DFT results

| Crystal | Space group | Functional | Unit cell volume (10 atoms) [Å³] |
|---|---|---|---|
| calcium gold germanide (CaAu2Ge2) | I4/mmm | r²SCAN | 204.4 |